Simulation summary

SrAl2Si2 in P-3m1, (0001) surface, slab: large; RPBE; adsorption energy of Cl by RPBE -0.744 eV